Computed values

## AlSb2GaN4 (space group I-4)
PBEsol results
volume of the unit cell (16 atoms): 228.0 Å³